Simulation summary

Calculations on tetragonal As3 Au1 Cu4 Sr2 (P-4m2, #115) with r2SCAN yield a formation energy of -0.57 eV/atom.
Calculations on tetragonal Ag1 Au4 Ca3 (P4/mmm, #123) with r2SCAN yield a formation energy of -0.66 eV/atom.
Calculations on monoclinic Au4 Cu1 Mn1 (C2/m, #12) with r2SCAN yield a formation energy of -0.15 eV/atom.
Calculations on monoclinic Cd3 Te4 Zn1 (C2/m, #12) with PBEsol yield a formation energy of -0.22 eV/atom.
With r2SCAN, we obtain for tetragonal Al1 Co1 Fe1 Ga1 (I-4m2, #119) a formation energy of -0.23 eV/atom.
Calculations on tetragonal Al1 Co5 Ga4 (P4/mmm, #123) with PBEsol yield a formation energy of -0.39 eV/atom.
Calculations on Li3Cu (Pmm2) with PBEsol yield a formation energy of 0.06 eV/atom.
With r2SCAN+rVV10, we obtain for triclinic C₉H₁₂N₄O₃ (P-1, #2) a formation energy of -0.33 eV/atom.
With HSE06, we obtain for orthorhombic Sn1 Y1 (Cmcm, #63) a formation energy of -0.88 eV/atom.
With r2SCAN, we obtain for trigonal Ba3 Bi1 O9 Rh2 (P-3m1, #164) a formation energy of -1.86 eV/atom.
With r2SCAN, we obtain for hexagonal Ga2 Mn6 Sn4 Zr1 (P6/mmm, #191) a formation energy of -0.16 eV/atom.
Calculations on rhombohedral As1 Bi3 In4 (R3m, #160) with HSE06 yield a formation energy of -0.10 eV/atom.
Calculations on monoclinic C₁₀H₁₃ClN₂O₄S (C2/m, #12) with r2SCAN+rVV10 yield a formation energy of -0.34 eV/atom.
Calculations on monoclinic Ca1 Mg3 N6 Ta2 (C2/m, #12) with r2SCAN yield a formation energy of -1.28 eV/atom.
With r2SCAN+rVV10, we obtain for Y8InSe4 (I4/m) a formation energy of -1.29 eV/atom.
Calculations on rhombohedral Rh3 Si1 Zr2 (R-3m, #166) with r2SCAN yield a formation energy of -0.94 eV/atom.